Ba3O2Te (space group I4/mmm) | r2SCAN | unit cell volume 348.2 Å³ | number of atoms in the cell 12 | volume per atom 29.02 Å³
In2B3N5 (space group Imm2) | PET-OMAD-S (machine-learned potential) | unit-cell volume (20 atoms) 177.9 Å³